Crystal  Space group  Method  Result
PtV2TaN  P4/mmm, No. 123  r²SCAN  conventional cell volume (Z = 1) 66.20 Å³
Ru2SiB2  Cmmm  r²SCAN  volume of the unit cell 102.4 Å³; number of formula units Z 2; volume per atom 10.24 Å³
Zn3CdSe2Te2  P3m1, No. 156  SevenNet-0 (machine-learned potential)  unit cell volume 224.9 Å³; number of formula units Z 1
Cu2MnZrTe4  Fmm2  SevenNet-0 (machine-learned potential)  volume of the unit cell 956.5 Å³; number of formula units Z 4; volume per atom 29.89 Å³
CdLi4Si2Te3Se4  C2, No. 5  r2SCAN+rVV10  unit-cell volume 722.7 Å³; number of atoms in the cell 28
AgLiSr2Te2F2  P-4m2, No. 115  HSE  unit cell volume (Z = 1) 180.7 Å³
InHf3N  Cmcm, No. 63  r²SCAN  unit-cell volume (Z = 4) 353.8 Å³
aluminum vanadate (AlVO4)  Fd-3m, No. 227  AM05  unit cell volume 529.9 Å³; number of atoms in the cell 48
MnCaF6  P312, No. 149  SCAN  volume of the conventional unit cell 107.8 Å³; number of formula units Z 1
Nb3Sb  Pm-3n, No. 223  SevenNet-l3i5 (machine-learned potential)  unit cell volume (8 atoms) 149.9 Å³; volume per atom 18.74 Å³
half-Heusler PtTiGe  -  PET-OMat-S (machine-learned potential)  unit cell volume 214.8 Å³; number of formula units Z 4
Zr6CO  P312, No. 149  MACE-MPA-0 (machine-learned potential)  cell volume V 149.3 Å³; number of atoms in the cell 8; volume per atom 18.67 Å³
indium antimonide-I  -  MACE-MPA-0 (machine-learned potential)  volume of the unit cell 289.0 Å³; number of atoms in the cell 8
Y2Cs2S3Te  P3m1, No. 156  r²SCAN  conventional cell volume 251.5 Å³; number of atoms in the cell 8
BAl3PSb3  R3m  PET-MAD-S 1.6 (machine-learned potential)  conventional cell volume (hexagonal axes) 600.5 Å³; number of formula units Z 3; volume per atom 25.02 Å³
In2PdCa  Cmcm, No. 63  r²SCAN  volume of the unit cell 363.7 Å³; number of formula units Z 4